First-principles data

Compound & Space group & Case & Functional & Result \\
\hline
monoclinic CoSnAs & P2$_1$/c, No. 14 & - & r2SCAN & field gradient Vzz (As) -13.8 ×10²¹ V/m²; field gradient's asymmetry (As) 0.40; quadrupole coupling size (As) 104 MHz; highest NQR line (As) 53.1 MHz \\
monoclinic La$_2$TaNbO$_8$ & P2, No. 3 & applied [100]–[010] shear of +1.5% & evGW0@PBEsol & theoretical band gap 5.82 eV \\